Calculated properties

Q: What does HSE06+BSE give for NbO4Y (space group I41/amd) (on the lattice of YVO4)?
A: The binding energy of the lowest zero-momentum exciton is 0.804 eV, the lowest bright exciton energy is 5.218 eV and the n_BSE(589 nm) is 2.026.

Task: estimate the PBEsol result for MnPd9V2 (space group P4/mmm) (remark: without LO-TO splitting).
Answer: highest-frequency Γ mode without LO–TO splitting 235 cm-1

Q: What does PBEsol give for Cl substituting for O (site 1 of 5) in ScAlTiO5 (space group Cmc21) (1 in 30)?
A: The total spin magnetic moment of the cell is 1 μB and the largest atomic spin magnetic moment is 0.240 μB.

Q: What does r2SCAN give for Zn5SeS4 (space group P3m1) (at 300 K)?
A: The ω at 50% κ_ph accumulation (100 nm grains) is 69 cm-1 and the ω at 90% κ_ph accumulation (100 nm grains) is 134 cm-1.

Q: What does r2SCAN give for CoGe2Zr (space group P4/nmm)?
A: The mean atoms-in-molecules (AIM) charge on Zr is 1.58 e, the mean atoms-in-molecules (AIM) charge on Co is -0.29 e and the mean atoms-in-molecules (AIM) charge on Ge is -0.65 e.

Q: What does r2SCAN with HSE06 band edges give for the Cu2As/ZnO(10-10) contact (remark: this method failed its lab check)?
A: The φ_Bn is 0.04 eV and the φ_Bp is 2.46 eV.

Task: estimate the r2SCAN+rVV10 result for CaSb2 (space group Pnma).
Answer: atomic volume 28.9 Å³/atom

Task: estimate the HSE06+D3 result for P2S6Zn2 (space group C2/m).
Answer: net magnetic moment μ 0.00 μ_B/atom

Task: estimate the SevenNet-0 (machine-learned potential) result for Be3Cd3S2Se4 (space group P3m1).
Answer: elastic tensor component C44 16.81 GPa, Poisson's ratio (Voigt–Reuss–Hill average) 0.354, polycrystalline longitudinal sound velocity 4.300 km s⁻¹, polycrystalline shear wave velocity 2.043 km s⁻¹ and Debye temperature derived from elastic moduli 243.9 K

Q: What does r2SCAN give for ordered Mg0.5Zn0.5Se (space group Cm)?
A: The Kurtz–Perry effective second-harmonic generation coefficient d_KP is 8.26 pm/V, the largest second-harmonic generation d coefficient for all-parallel polarisations is 11.6 pm/V and the Miller's rule coefficient Δ is 0.112 pm/V.

Task: estimate the r2SCAN with HSE06 band edges result for Ag vacancy in AgZn2AlSe4 (space group I-42m) (remark: further charges may be stable).
Answer: trap level E_t − E_v (0/-) 0.28 eV and trap depth E_c − E_t (0/-) 1.93 eV

Task: estimate the r2SCAN result for Ba2CuRhZn6 (space group Fm-3m).
Answer: perceptual lightness L* 74, CIE 1976 a* coordinate 0.00, b* (CIELAB color) -12 and chroma C* 12